| crystal | space group | functional | result |
|---|---|---|---|
| C20H18N4NiO6 | P-1 | r2SCAN+rVV10 | elastic constant C45 0.3 GPa; elastic constant C46 4.0 GPa; elastic constant C56 1.9 GPa |
| Ag2SI4 | I4/m | PBEsol | average electron effective mass 0.46 mₑ |
| Y3MgAu3In2 | Amm2 | r²SCAN | volume-normalized absorption cross section of a small nanosphere in water (400–700 nm) 17 μm²/μm³; volume-normalized absorption cross section of a small nanosphere in water (700–1350 nm) 4.7 μm²/μm³ |
| CaSn2S3 | I4/mmm | HSE06 | high-frequency dielectric constant 15.6; index of refraction (n) 3.95; linear birefringence 0.971; electronic zero-frequency reflectivity R(0) 0.355; electronic polarizability 28.8 Å³ per formula unit |